First-principles data

r2SCAN+rVV10 predicts that C₁₉H₁₁Br₂NO [P1̄] has a volume per atom of 11.0 Å³ per atom.
r²SCAN predicts that Fe2CoAl [F-43m] has a partial DOS of Fe 3d states at E_F per eV and Fe atom of 0.86, a partial DOS of Co 3d states at E_F per eV and Co atom of 0.95 and a partial DOS of Al 3p states at E_F per eV and Al atom of 0.25.
r2SCAN with HSE06 band edges gives Y(Sr) in ZnSrF₄ [I4₁/a] (growth conditions giving the lowest defect formation energy) a charge-state +1 formation energy (E_F at the VB maximum) of -4.93 eV, a charge-state 0 formation energy (E_F at the VB maximum) of 1.40 eV and a charge-state -1 formation energy (E_F at the VB maximum) of 7.98 eV.
r²SCAN gives Mg2Pt5Sb [Pbam] an average QTAIM atomic volume of Mg of 5.0 Å³, an average QTAIM atomic volume of Pt of 20.1 Å³ and an average QTAIM atomic volume of Sb of 16.9 Å³.
HSE06 gives CePtBr6 [C2/m] a calculated E_gap of 1.60 eV.
PBEsol+DMFT predicts that L12 PtFe₃ [Pm3̄m] has a maximum long-time d-shell magnetic moment in the paramagnetic phase of 2.284 μ_B and a largest unscreened (instantaneous) d-shell local moment of 2.645 μ_B.
r²SCAN predicts that YbEuH₂Br₂ [P4mm] has a net magnetic moment μ of 1.17 Bohr magnetons per atom.
HSE06 predicts that LiFeSi2O6 [P21/c] has a max. abs. magnetic moment per Fe atom (within atomic spheres) of 4.01 μ_B and a max. abs. magnetic moment per O atom (within atomic spheres) of 0.12 μ_B.
r²SCAN predicts that Ta2Co3Ge [P63/mmc] has an ω_p of 2.13 eV, a root-mean-square Fermi velocity of 1.56 ×10⁵ m/s, a ρλ of 18.8 ×10⁻¹⁶ Ω m², a minimum plasma frequency of 1.99 eV, an ω_p,max of 2.20 eV and a ρλ product along the best axis of 18.1 ×10⁻¹⁶ Ω m².
r2SCAN and r2SCAN+rVV10 predicts that YBaSe₂F [P4/mmm] has a largest ω_LO among the polar modes of 492 1/cm.
HSE06 gives AlSc₅N₆ [Cmmm] a lowest ω_opt(Γ) (< 0 if imaginary) of -90.85 1/cm.
r2SCAN with HSE06 band edges gives Hf(Sr) in Hf₃Sr₂O₈ [C2/m] (remark: further charges may be stable) a 0–0 transition energy for hole capture starting from charge state +1 of 4.87 eV, a Franck-Condon shift d_FC for capture of a hole by a center of charge +1 of 1.26 eV, an avg. phonon energy (h⁺ capture at q = +1) of 58 meV, a HR factor S, lower limit (h⁺ capture, charge state +1) of 21.8, a classical activation energy for non-radiative capture of a hole by the defect with charge +1 of 2.60 eV and a vertical emission energy for radiative hole capture by the +1 state of 3.61 eV.
HSE06 predicts that Cl substituting for S (site 5 of 6) in HgZn5S6 [P3m1] (1 in 24) (remark: doubtful: it includes the strain energy of another functional's geometry) has a ΔE_sub of 1.43 eV.
r²SCAN gives Ni5Al2Ge [I4/mmm] a principal EFG component V_zz at the Al site of -0.73 ×10²¹ V/m², an asymmetry parameter of the electric field gradient at Al of 0.00, a magnitude of e²qQ/h at the Al site of 2.59 MHz, a highest zero-field quadrupole resonance frequency of the Al nuclei of 0.776 MHz, a principal EFG component V_zz at the Ge site of 2.05 ×10²¹ V/m² and an asymmetry parameter of the electric field gradient at Ge of 0.00.
r²SCAN gives Cu₂YSr₂TlO₇ [P4/mmm] a formation energy of -2.10 eV per atom.
r²SCAN predicts that Al₄GaCa₅Si₅ [P6̄m2] has an interband part of Im ε(ω) at a photon energy of 0.5 eV of 21, an interband part of Im ε(ω) at a photon energy of 0.75 eV of 13, an interband part of Im ε(ω) at a photon energy of 1 eV of 14, an interband part of Im ε(ω) at a photon energy of 1.25 eV of 13, an interband part of Im ε(ω) at a photon energy of 1.5 eV of 8.6 and an interband part of Im ε(ω) at a photon energy of 2 eV of 8.9.
r2SCAN+U gives CoFe2(AsO4)2(OH)2·4H2O [P21/c] a spacing between the uppermost valence band and the next one of like spin of 0.00 eV and an energy separation between the spin-up and spin-down valence-band maxima of 0.28 eV.
PBEsol gives Mg₄CdZnTi₂ [P4/mmm] (superlattice with a 2 + 2 repeat) a density of 4.181 g/cm^3, a ⟨d_NN⟩ of 2.913 angstrom, an a of 4.119 angstrom, a unit-cell edge length c of 17.35 angstrom, a mean separation ⟨d⟩ between zinc and its 12 closest neighbors of 2.940 angstrom and a mean separation ⟨d⟩ between cadmium and its 12 closest neighbors of 2.991 angstrom.
r2SCAN+rVV10 predicts that Au₂S [P4/nmm] has a L* of 63, a color coordinate a* of 4, a yellowness (b*) of -1 and a chroma (C*_ab) of 4.
r²SCAN gives the (112̄0) surface of SnSrSi₃O₉ [P6̄c2] (SiO₂-terminated, with O beneath) a filled surface-state position with respect to the VB maximum of 2.04 eV, an energy of the lowest unoccupied surface state below the CBM of 1.79 eV and a tensile surface stress τ averaged over in-plane directions of 1.5 N/m.
r²SCAN gives SrAgC₂O₆ [C2/c] an electron DOS effective mass of 3.6 m0, an effective density of states at the conduction band edge at 300 K of 1.7e+20 cm^-3, an energy separation to the next conduction band of the same spin of 3.82 eV, a valence-band hole effective mass of 2.9 m0, a hole density-of-states effective mass of 4.7 m0 and an effective density of states in the valence band at 300 K of 2.6e+20 cm^-3.
r2SCAN with HSE06's shift predicts that a-Mg₀.₃₁Al₀.₃Si₀.₂₆B₀.₁₃O₁.₄₈ (remark: a learned potential made the glass) has a calculated optical band gap (Tauc) of 5.866 eV and a n(633 nm) of 1.596.
r2SCAN+rVV10 gives P-3m1 MgCl2(0001) on R-3m LiRhO2(0001) a work of separation per unit area of 0.274 J/m², a closest atomic contact across the interface of 2.49 angstrom and an interfacial dipole of 0.00222 eV.
PBEsol predicts that Li₂MgSiS₄ [I4̄2m] has a K_0 of 46 GPa.
HSE06 predicts that C8H3NOS2 [P21/c] has a calculated direct band gap of 3.71 eV and a calculated energy gap including spin-orbit interaction of 3.58 eV.
r2SCAN+rVV10 predicts that CsLiPuBr6 [P-31c] has a convex hull distance ΔE_hull of 56 meV atom⁻¹, an atomisation energy per atom of 3.39 eV per atom, a density of 4.12 g/cm^3 and a formation energy E_f calculated with spin–orbit coupling (SOC) of -1.737 eV per atom.
r²SCAN gives Ir₂Co₃ [C2/m] a C11 of 352 GPa, a C12 of 196 GPa, a C13 of 101 GPa, a C22 of 301 GPa, a C23 of 164 GPa and a C33 of 359 GPa.
r²SCAN gives Na₅AlP₂O₈F₂ [P3̄] a band-gap shift per unit pressure of 75.1 meV/GPa, a calculated band-gap deformation potential dE_g/d ln V of -5.64 eV, a calculated logarithmic volume derivative of the minimum direct bandgap of -5.64 eV and a B of 75.1 GPa.
r²SCAN predicts that In₃ZnY₈ [P6₃mc] has a magnitude of e²qQ/h at the In site of 61.7 MHz and a highest zero-field quadrupole resonance frequency of the In nuclei of 9.72 MHz.
r2SCAN+rVV10 predicts that NbFeTe₃ [P2₁/m] has a volume per atom of 26.8 Å³ per atom.
r2SCAN+U shifted to the HSE06 gap predicts that MgCoSnO4 [Imma] has an index of refraction for a-polarized light (589 nm) of 1.89, an index of refraction for b-polarized light (589 nm) of 1.92 and a n_c(589 nm) of 1.91.
r2SCAN+rVV10 predicts that InTeS₂ [R3̄m] has an occupied Te 5p band centre relative to E_F of -2.73 eV, a sulfur 3p occupation number per atom of 4.6 and an occupied S 3p band centre relative to E_F of -3.84 eV.